First-principles data

## SrNaP in P-62m
r²SCAN+rVV10 results
electron density of states mass: 0.45 m_e
effective density of conduction states at 300 K: 7.5e+18 per cm³
distance to the next conduction band: 0.16 eV
hole mass: 0.52 m_e
hole density of states mass: 0.75 m_e
effective density of valence states at 300 K: 1.6e+19 per cm³

## BaHgO2 in P6322
r2SCAN results
electron density of states mass: 0.60 m_e
effective density of conduction states at 300 K: 1.2e+19 per cm³
distance to the next conduction band: 0.26 eV
hole mass: 2.5 m_e
hole density of states mass: 4.4 m_e
effective density of valence states at 300 K: 2.4e+20 per cm³

## LiNa2KH4 in Cmcm
r2SCAN results
electron density of states mass: 0.65 m_e
effective density of conduction states at 300 K: 1.3e+19 per cm³
distance to the next conduction band: 0.30 eV
hole mass: 2.2 m_e
hole density of states mass: 4.0 m_e
effective density of valence states at 300 K: 2e+20 per cm³